DFT results

Formula, Symmetry, Method, Calculated least direct gap [eV], Density [g/cm³], Energy above competing phases [meV/atom]
monoclinic YAlB2O6, C2/c, r2SCAN0, 9.07, 4.58, 47